DFT results

## In5SbAs2P2 (C2)
r2SCAN+rVV10 results
volumetric mass density: 5.35 g/cm3
decomposition energy ΔEd (compound minus competing phases): 14 meV per atom
cohesive energy: 3.24 eV per atom

## 75.6ZnO·20.7MgO·3.6In2O3 glass
r2SCAN+rVV10 results
remark: a learned potential made the glass
gravimetric density: 5.110 g/cm3
tensile modulus: 93.193 GPa
average coordination number of the cations: 4.187
average bond length: 1.995 Å
formation energy per atom: -1.794 eV per atom

## TlTi2C (R-3m)
r²SCAN results
volumetric mass density: 8.49 g/cm3
decomposition energy ΔEd (compound minus competing phases): 21 meV per atom
cohesive energy: 5.43 eV per atom
D(EF): 0.35 per eV per atom
measured: TlTi2C (P63/mmc): density = 8.63 g/cm³ (theoretical density from lattice parameters)

## Sc2Ni2O5 (P-1)
r2SCAN+U results
volumetric mass density: 4.93 g/cm3
decomposition energy ΔEd (compound minus competing phases): 64 meV per atom